Formula, Symmetry, System, Method, Zero phonon line (hole capture at charge 0) [eV], Relaxation energy (hole capture at charge 0) [eV], Mean phonon energy (hole capture at charge 0) [meV], Lower bound on the Huang Rhys factor (hole capture at charge 0), Classical barrier to nonradiative capture (hole capture at charge 0) [eV], Emission peak if radiative (hole capture at charge 0) [eV]
Ag2SnSeS2, Cmc2_1, Sb-on-Sn substitution, r2SCAN+rVV10 with HSE06 band edges, 0.53, 0.17, 18, 10.0, 0.18, 0.36